half-Heusler MgNiBi by LDA -> volume of the unit cell (Z = 4) 226.7 Å³
Mo2 Ta1 W1 in P2/m by PBEsol -> volume of the unit cell (Z = 1) 63.62 Å³